compound; symmetry; functional; result
MnGaB; Cmcm; DFT (r2SCAN); unit cell volume (156 atoms) 1791 Å³
AgSi; Immm; hybrid DFT (HSE06); unit cell volume (Z = 4) 144.1 Å³
rhombohedral Ru2CoPdSi8; R3m; PET-OMat-S (machine-learned potential); "unit cell volume (hexagonal axes) 534.2 Å³; number of atoms in the cell 36"
KFeTe2; I-4m2; DFT (r2SCAN); unit cell volume (Z = 2) 257.2 Å³